DFT (r2SCAN) predicts that a neutral Hf vacancy in HfCrP [Pnma] (Hf-rich) has a unrelaxed formation energy of 3.02 eV and a change of net moment of 0.5 μB.
DFT (r2SCAN) predicts that V(Cu)⁰ in C15b MgCu₄Sn (under copper-rich conditions) has a unrelaxed formation energy of 1.22 eV and a change of net moment of 0.0 μB.
DFT (r2SCAN) predicts that V(Zn)⁰ in BaZn₂Sn₂ [P4/nmm, tetragonal] (Wyckoff position 2a at (0.75, 0.25, 0), Zn-rich limit) has a unrelaxed formation energy of 0.81 eV.
DFT (r2SCAN) predicts that a neutral O vacancy in YScO3 [P63cm] (site 4b at 1/3 2/3 0.25, O-rich) has a unrelaxed formation energy of 6.80 eV and a change of net moment of 0.0 μB.
DFT (r2SCAN) gives V(Sc)⁰ in Sc₅Sb₃S [P6₃/mcm, hexagonal] (Wyckoff position 4d (1/3, 2/3, 0), Sc-rich conditions) a unrelaxed formation energy of 1.39 eV and a change of net moment of 1.4 μB.
DFT (r2SCAN) gives V(Ni)⁰ in Sc₃Ni₂Si₃ [Cmcm, orthorhombic] (under nickel-rich conditions) a unrelaxed formation energy of 2.32 eV and a change of net moment of 0.0 μB.
DFT (r2SCAN) predicts that V(Th)⁰ in Th₇Ru₃ [P6₃mc, hexagonal] (Th-rich chemical potential, lattice site 6c, frac. coords. [0.46, 0.54, 0.51]) has a unrelaxed formation energy of 2.66 eV and a change of net moment of 0.0 μB.
r2SCAN+rVV10 predicts that V(Au)⁰ in AuAl₅Te₈ [P4̄2m, tetragonal] (under gold-rich conditions) has a unrelaxed formation energy of 0.44 eV.
DFT (r2SCAN) predicts that V(Cu)⁰ in CaCuSn [Imm2, orthorhombic] (4d site (0, 0.07, 0.38), under Cu-rich conditions) has a unrelaxed formation energy of 0.68 eV and a change of net moment of 0.0 μB.
DFT (r2SCAN) gives V(O)⁰ in BaW₂TeO₉ [P2₁, monoclinic] (Wyckoff position 2a at (0.04, 0.48, 0.83), O-rich limit) a unrelaxed formation energy of 3.71 eV and a change of net moment of 0.0 μB.
DFT (r2SCAN) predicts that a neutral F vacancy in BaAl(BO3)F2 [P-62c] (F-rich) has a unrelaxed formation energy of 6.85 eV and a change of net moment of 1 μB.
DFT (r2SCAN) predicts that V(Ru)⁰ in C15 LaRu₂ (under ruthenium-rich conditions) has a unrelaxed formation energy of 1.02 eV and a change of net moment of 0.0 μB.
DFT (r2SCAN) predicts that V(Ge)⁰ in Fe₆Ge₅ [C2/m, monoclinic] (4i site at (0.15, 0, 0.11), Ge-rich conditions) (remark: ends as Fe on Ge's site beside a vacancy of Fe) has a unrelaxed formation energy of 1.48 eV and a change of net moment of 3 μB.
DFT (r2SCAN) gives V(B)⁰ in zirconium dodecaboride [Fm3̄m, cubic] (under boron-rich conditions) a unrelaxed formation energy of 3.65 eV and a change of net moment of 0.0 μB.
DFT (r2SCAN) gives V(O)⁰ in beta-LiErO₂ (4e (0.49, 0.17, 0.16), O-rich environment) a unrelaxed formation energy of 7.14 eV and a change of net moment without 4f moments of 0.0 μB.
r2SCAN+U gives V(Ni)⁰ in La4310 [Cmce, orthorhombic] (8f (0, 0.14, 1.0), under nickel-rich growth conditions) a unrelaxed formation energy of 4.46 eV and a change of net moment of -4 μB.
DFT (r2SCAN) predicts that V(Ni)⁰ in CaNi₃ [R3̄m, rhombohedral] (Ni-rich chemical potential, lattice site 6c, frac. coords. [0, 0, 0.33]) has a unrelaxed formation energy of 1.12 eV and a change of net moment of -0.3 μB.
DFT (r2SCAN) gives a neutral Mn vacancy in B2 MnZn [Pm-3m] (Mn-rich) a unrelaxed formation energy of 1.42 eV and a change of net moment of 3.6 μB.
DFT (r2SCAN) predicts that V(N)⁰ in Ca₂ZnN₂ [I4/mmm, tetragonal] (under nitrogen-rich conditions) has a unrelaxed formation energy of 2.51 eV.
DFT (r2SCAN) predicts that v(V)⁰ in Mn₂VAl [Fm3̄m, cubic] (under vanadium-rich conditions) has a unrelaxed formation energy of 2.62 eV and a change of net moment of 4.5 μB.
DFT (r2SCAN) gives V(Mg)⁰ in CaMg₂As₂ [P3̄m1, trigonal] (under magnesium-rich conditions) a unrelaxed formation energy of 3.81 eV and a change of net moment of 0.0 μB.
DFT (r2SCAN) gives V(Al)⁰ in L21 Cu₂ZrAl (under aluminum-rich conditions) (remark: ends as Cu on Al's site beside a vacancy of Cu) a unrelaxed formation energy of 3.11 eV and a change of net moment of 0.0 μB.
DFT (r2SCAN) predicts that V(Sc)⁰ in Tb₆Er₂YSc₃ [C2/m, monoclinic] (Wyckoff position 4h (0, 0.17, 0.5), in the Sc-rich limit) (remark: Another defect let the crystal relax to a form that is 16 meV per atom lower, so the crystal is unstable at 0 K, and these numbers are for the undistorted form) has a unrelaxed formation energy of 1.81 eV and a change of net moment without 4f moments of 0.3 μB.
DFT (r2SCAN) predicts that V(As)⁰ in pyrite-type palladium diarsenide (under arsenic-rich conditions) has a unrelaxed formation energy of 2.41 eV and a change of net moment of 0.0 μB.